- Pt4Sb2Te2Cl (P2/m, No. 10): r²SCAN theoretical density 8.93 g cm⁻³, energy relative to competing phases 52 meV/atom, cohesive energy 4.18 eV/atom, density of states at the Fermi energy 0.34 per eV per atom
- CdLu<sub>2</sub>Te<sub>4</sub> (No. 227): r2SCAN+rVV10 volume per atom 33.7 Å³ per atom
- CsHg (P-1): GGA-PBE theoretical density 5.25 g cm⁻³, energy relative to competing phases -36 meV/atom, cohesive energy 0.69 eV/atom, density of states at the Fermi energy 0.65 per eV per atom [experiment: density 5.91 g/cm³ (KHg type, triclinic)]
- GaHoO<sub>3</sub> (No. 63): r²SCAN theoretical density 8.78 g cm⁻³
- scheelite O<sub>4</sub>SrW (No. 88): r2SCAN+rVV10 theoretical density 6.44 g cm⁻³, energy relative to competing phases -106 meV/atom, cohesive energy 6.55 eV/atom [experiment: density 6.35 g/cm³ (scheelite, calculated from X-ray cell)]
- MgCr3HfN5 (P21/m): r²SCAN net spin moment 0.00 μ_B/atom
- O<sub>4</sub>SZn (No. 121): r2SCAN+rVV10 theoretical density 4.09 g cm⁻³, energy relative to competing phases 56 meV/atom, cohesive energy 4.26 eV/atom [experiment: O4SZn (Pnma): density 3.8 g/cm³, cohesive energy 2389 kJ/mol (atomisation enthalpy at 298 K)]
- CRe<sub>2</sub>Tc (No. 187): GGA-PBE volume per atom 12.4 Å³ per atom
- Eu2RuGe (Amm2): r²SCAN E<sub>form</sub> -0.39 eV/atom
- beta-tin Ge (No. 141): r²SCAN theoretical density 6.46 g cm⁻³, energy relative to competing phases 362 meV/atom, cohesive energy 3.52 eV/atom, density of states at the Fermi energy 0.36 per eV per atom [experiment: Ge (Fd-3m): cohesive energy 372 kJ/mol, or 3.86 eV per atom (0 K); Ge (diamond, Fd-3m): density 5.32 g/cm³ (298 K)]
- OsRe<sub>3</sub> (No. 194): r²SCAN r2SCAN plasma frequency 6.90 eV, r2SCAN resistivity of a square wire of width 8 nm at room temperature 16.1 micro-ohm cm, ρ<sub>ph</sub>(77 K) from Ziman's formula with r2SCAN 2.36 micro-ohm cm, temperature coefficient of resistivity (TCR) due to electron-phonon scattering at room temperature, calculated with r2SCAN 0.36 % per K, r2SCAN Drude scattering time τ at room temperature 6.7 fs, ratio of the resistivity along the least conductive direction to that along the most conductive 1.59
- IrNNi<sub>2</sub>Zn (No. 123): r²SCAN E<sub>form</sub> 0.02 eV/atom
- MoAsTeSe (P-3m1): r2SCAN+D4 net spin moment 0.00 μ_B/atom
- YAgSb2 (P4/nmm): r²SCAN E<sub>form</sub> -0.70 eV/atom
- LiBeP (P4/nmm): r2SCAN+rVV10 with independent particles and HSE06's gap, at long wavelengths long-wavelength birefringence in the independent-particle approximation 0.122, independent-particle refractive index in the long-wavelength limit 2.81
- GeNb<sub>6</sub>Rh (No. 200): GGA-PBE volume per atom 17.2 Å³ per atom